Simulation summary

| compound | space group | system | functional | result |
|---|---|---|---|---|
| L12 Ir3Ta | - | 300 K | r²SCAN | cutoff frequency for 50% of the phonon heat transport 119 1/cm; cutoff frequency for 90% of the phonon heat transport 153 1/cm |
| KBe2BO3F2 | R-3c | 300 K | r²SCAN | cutoff frequency for 90% of the phonon heat transport 591 1/cm |
| ZrSrTeO6 | P-31c | 600 K | r²SCAN | cutoff frequency for 50% of the phonon heat transport 57 1/cm; cutoff frequency for 90% of the phonon heat transport 203 1/cm |
| RbAg2FeV2O8 | P-3 | at 300 K | r2SCAN+U | cutoff frequency for 50% of the phonon heat transport 43 1/cm; cutoff frequency for 90% of the phonon heat transport 213 1/cm |
| antiperovskite Ca3PN | Pnma | 600 K | r²SCAN | cutoff frequency for 50% of the phonon heat transport 68 1/cm; cutoff frequency for 90% of the phonon heat transport 364 1/cm |
| Ti2MnBa3O9 | P63mc | 300 K | r2SCAN+U | cutoff frequency for 50% of the phonon heat transport 61 1/cm; cutoff frequency for 90% of the phonon heat transport 204 1/cm |
| TiCrZnS4 | Imma | 300 K | r²SCAN | cutoff frequency for 50% of the phonon heat transport 51 1/cm; cutoff frequency for 90% of the phonon heat transport 135 1/cm |
| Nb2Li16ON8 | R-3 | 300 K | r²SCAN | cutoff frequency for 50% of the phonon heat transport 92 1/cm; cutoff frequency for 90% of the phonon heat transport 168 1/cm |
| Ga4HgAs4Se | R3m | 600 K | r2SCAN+rVV10 | cutoff frequency for 50% of the phonon heat transport 78 1/cm; cutoff frequency for 90% of the phonon heat transport 141 1/cm |
| SrLaAgS3 | P21/m | at 300 K | r2SCAN+rVV10 | cutoff frequency for 50% of the phonon heat transport 38 1/cm; cutoff frequency for 90% of the phonon heat transport 122 1/cm |
| cristobalite-like GeSe2 | I-42d | 600 K | r2SCAN+rVV10 | cutoff frequency for 50% of the phonon heat transport 39 1/cm; cutoff frequency for 90% of the phonon heat transport 102 1/cm |
| ScSe2 | C2/m | 600 K | r²SCAN | cutoff frequency for 50% of the phonon heat transport 53 1/cm; cutoff frequency for 90% of the phonon heat transport 125 1/cm |
| WMnZnO6 | P42nm | 600 K | r2SCAN+U | cutoff frequency for 50% of the phonon heat transport 62 1/cm; cutoff frequency for 90% of the phonon heat transport 198 1/cm |
| Ba3Si4P6 | P21/m | 600 K | r²SCAN | cutoff frequency for 50% of the phonon heat transport 52 1/cm; cutoff frequency for 90% of the phonon heat transport 398 1/cm |
| NiC2O4 | P21/c | at 600 K | r2SCAN+U | cutoff frequency for 50% of the phonon heat transport 88 1/cm; cutoff frequency for 90% of the phonon heat transport 219 1/cm |
| half-Heusler SnPtTi | - | 600 K | r²SCAN | cutoff frequency for 50% of the phonon heat transport 53 1/cm; cutoff frequency for 90% of the phonon heat transport 117 1/cm |